alpha-PbO2 (Pbcn), at 600 K / r2SCAN / third-order anharmonic force in classically sampled thermal configurations as a percent of the harmonic force 24 / 4ph percentage of the scattering rate of heat-carrying modes 10 / percentage of κ_lat carried by phonon coherences 10
CoSi on AlGaN2(000-1) / r2SCAN with HSE06 band edges (remark: this method failed its lab check) / Schottky barrier height for electrons 0.20 eV / Schottky barrier height for holes 3.98 eV
Sc4CB (P2/m) / optB86b-vdW (remark: doubtful: it includes the strain energy of another functional's geometry) / E_form -0.27 eV atom⁻¹
Sr2MnMoO6 (P1) / r2SCAN+U shifted to the HSE06 gap / long-wavelength refractive index 2.50 / electronic dielectric constant 6.25 / index of refraction at 589 nm 2.08 / optical anisotropy Δn in the long-wavelength limit 0.137 / 589 nm birefringence 0.630 / direct-transition absorption onset at α = 1 × 10⁴ cm⁻¹ 1.50 eV
Mg₃Nb₂O₈ (C2/m) / r2SCAN / lattice thermal conductivity along the most conductive direction at room temperature (BTE, r2SCAN) 11.59 W m-1 K-1 / r2SCAN isotope effect P = (κ_pure − κ_nat)/κ_nat on the lattice thermal conductivity at room temperature 0.59 %
MgTi₃Fe₄ (R3̄m) / SevenNet-0 (machine-learned potential) / GH 33.95 GPa / aggregate Young's modulus Y (VRH) 94.70 GPa / C11 170.4 GPa / C12 108.4 GPa / C13 153.4 GPa / C33 282.0 GPa
Nb₄GeSe₈ (C2/m), two-dimensional crystal, 2-layer-thick film / rVV10 / cleaving energy 0.54 J/m^2
LaPdGe₂Si (I4mm) / AM05 / wavenumber of the lowest-lying optical phonon at the Brillouin zone centre (negative if imaginary) 99.91 cm-1